First-principles data

Within rVV10, an atomically thin sheet of GeSeTe (No. 11) (1L) is found to have a cleaving energy of 0.48 J/m².

Within r²SCAN, Ti₃Mn₂Ga₆ (No. 59) is found to have a per-atom electron population of the occupied Ga(4p) states of 2.3 and an occupied Ga 4p band center relative to the Fermi level of -3.47 eV.

La3BiTe3 (R-3) was studied in HSE06 + SOC, where its Sa (undoped, 300 K) equals 129 μV/K, its Sa (undoped, 600 K) equals 77 μV/K, its Sa (undoped, 900 K) equals 35 μV/K, its c-axis Seebeck coefficient αc (undoped, T = 300 K) equals -900 μV/K, its c-axis Seebeck coefficient αc (undoped, T = 600 K) equals -530 μV/K and its c-axis Seebeck coefficient αc (undoped, T = 900 K) equals -396 μV/K.

Within r2SCAN+rVV10, Ga3OCl4 (P-1) is found to have a modulus of rigidity of 10 GPa and a Young modulus of 25 GPa.